Computed values

Task: estimate the DFT (PBE) result for Sn₂LiAs₂ (R3̄m).
Answer: cell volume (hexagonal axes, Z = 3) 362.1 Å³

Task: estimate the DFT (PBE) result for BiBaLi (P6₃/mmc).
Answer: cell volume (6 atoms) 202.7 Å³

Q: What does r2SCAN+U give for double perovskite IrFeSr₂O₆ (C2/m)?
A: The cell volume is 243.6 Å³, the number of atoms in the cell is 20 and the volume per atom is 12.18 Å³.

Q: What does optB88-vdW give for Al₃Ga₂InSb₆ (P3m1)?
A: The cell volume (Z = 1) is 376.8 Å³.

Q: What does r2SCAN+SOC give for ZnRu₂Zr (P4/mmm)?
A: The cell volume (4 atoms) is 60.87 Å³ and the volume per atom is 15.22 Å³.

Task: estimate the r2SCAN+SOC result for CaYIr3Rh (R3m).
Answer: cell volume (hexagonal axes, Z = 3) 319.5 Å³

Task: estimate the r2SCAN+U result for VCs₂Br₄ (Imma).
Answer: cell volume (28 atoms) 1058 Å³ and volume per atom 37.78 Å³

Q: What does r2SCAN+rVV10 give for K₂Sb₃ (Fmmm)?
A: The cell volume (40 atoms) is 1502 Å³.

Q: What does Stillinger-Weber (force field) give for Zn₃Hg₃Se₄Te₂ (Cm)?
A: The cell volume (Z = 2) is 653.4 Å³.

Q: What does DFT (PBEsol) give for MoTiGeSi₃ (Amm2)?
A: The cell volume (12 atoms) is 167.5 Å³.

Q: What does PET-MAD-S 1.6 (machine-learned potential) give for Sr₂CsF₅ (I4/mmm)?
A: The cell volume (16 atoms) is 318.3 Å³.

Q: What does SevenNet-0 (machine-learned potential) give for TaNiAgAl (F-43m)?
A: The cell volume (16 atoms) is 244.0 Å³.

Q: What does vdW-DF-cx give for CdCl2-type nickel chloride?
A: The cell volume (hexagonal axes, 9 atoms) is 173.3 Å³ and the volume per atom is 19.26 Å³.

Q: What does DFT (r2SCAN) give for Cr₃FeO₆ (R3)?
A: The cell volume (hexagonal axes) is 292.8 Å³, the number of atoms in the cell is 30 and the volume per atom is 9.760 Å³.

Q: What does MACE-MPA-0 (machine-learned potential) give for FeMnO2 (C2/m)?
A: The cell volume (8 atoms) is 90.73 Å³.

Q: What does DFT-LDA give for HgZnNCl (P3m1)?
A: The cell volume is 77.98 Å³ and the number of atoms in the cell is 4.

Task: estimate the DFT (r2SCAN) result for tungsten disilicide (Fm3̄m).
Answer: cell volume 200.9 Å³ and number of atoms in the cell 12

Task: estimate the r2SCAN+U result for FePdF5 (C2/c).
Answer: cell volume (28 atoms) 374.1 Å³

Task: estimate the DFT (PBEsol) result for W₂NbGe₂Si₄ (Fmm2).
Answer: cell volume (36 atoms) 511.6 Å³

Q: What does DFT (PBEsol) give for Al₃Sc₂SiGe (Cm)?
A: The cell volume is 238.1 Å³ and the number of formula units Z is 2.

Q: What does BEEF-vdW give for La₂YLuPSbBi₂ (Pm)?
A: The cell volume (8 atoms) is 252.6 Å³.

Task: estimate the PBE+D3(BJ) result for GaInSe₂ (P3̄m1).
Answer: cell volume 430.9 Å³ and number of atoms in the cell 16

Q: What does DFT (PBEsol) give for Al₃GaIn₂N₆ (Cm)?
A: The cell volume is 291.5 Å³ and the number of formula units Z is 2.

Task: estimate the MACE-MPA-0 (machine-learned potential) result for CoZrGe₂Si₂ (R3m).
Answer: cell volume (hexagonal axes) 296.8 Å³ and number of atoms in the cell 18